Computed values

Calculations on Mg3RhAu2Ga3 (P-62m) with DFT-r2SCAN yield a field gradient Vzz (Mg) of 0.60 ×10²¹ V/m², a field gradient's asymmetry (Mg) of 0.47, a quadrupole coupling size (Mg) of 2.91 MHz, a highest NQR line (Mg) of 0.838 MHz, a field gradient Vzz (Rh) of 7.83 ×10²¹ V/m² and a field gradient's asymmetry (Rh) of 0.00.
With r²SCAN+rVV10, we obtain for Ba4RhO2 (Cmcm) a field gradient Vzz (Rh) of -2.98 ×10²¹ V/m², a field gradient's asymmetry (Rh) of 0.35, a field gradient Vzz (O) of -1.32 ×10²¹ V/m², a field gradient's asymmetry (O) of 0.71, a quadrupole coupling size (O) of 0.820 MHz and a highest NQR line (O) of 0.227 MHz.
Calculations on CuZnSe₂ (P3m1, trigonal) with DFT-r2SCAN yield a field gradient Vzz (Cu) of -3.65 ×10²¹ V/m², a field gradient's asymmetry (Cu) of 0.00, a quadrupole coupling size (Cu) of 19.4 MHz, a highest NQR line (Cu) of 9.70 MHz, a field gradient Vzz (Zn) of 0.20 ×10²¹ V/m² and a field gradient's asymmetry (Zn) of 0.00.
Calculations on KNaPb₂As₂ (P3m1, trigonal) with r²SCAN+rVV10 yield a field gradient Vzz (K) of -0.45 ×10²¹ V/m², a field gradient's asymmetry (K) of 0.00, a quadrupole coupling size (K) of 0.660 MHz, a highest NQR line (K) of 0.330 MHz, a field gradient Vzz (Na) of 0.199 ×10²¹ V/m² and a field gradient's asymmetry (Na) of 0.00.
With DFT-r2SCAN, we obtain for InGa₂Ge (R3̄m, rhombohedral) a field gradient Vzz (In) of -2.18 ×10²¹ V/m², a field gradient's asymmetry (In) of 0.00, a quadrupole coupling size (In) of 40.7 MHz, a highest NQR line (In) of 6.78 MHz, a field gradient Vzz (Ga) of 0.81 ×10²¹ V/m² and a field gradient's asymmetry (Ga) of 0.00.
With r²SCAN+rVV10, we obtain for C₁₇H₁₆N₂O₄S (P1̄, triclinic) a field gradient Vzz (S) of 16.5 ×10²¹ V/m², a field gradient's asymmetry (S) of 0.54, a quadrupole coupling size (S) of 27.7 MHz and a highest NQR line (S) of 14.5 MHz.
Calculations on ScPd5 (P-62m) with DFT-r2SCAN yield a field gradient Vzz (Sc) of 0.02 ×10²¹ V/m².
With DFT-r2SCAN, we obtain for La₂Zn₄SnGe₃ (P4̄m2, tetragonal) a field gradient Vzz (La) of 2.21 ×10²¹ V/m², a field gradient's asymmetry (La) of 0.34, a quadrupole coupling size (La) of 11.0 MHz, a highest NQR line (La) of 2.33 MHz, a field gradient Vzz (Sn) of -16.6 ×10²¹ V/m² and a field gradient's asymmetry (Sn) of 0.00.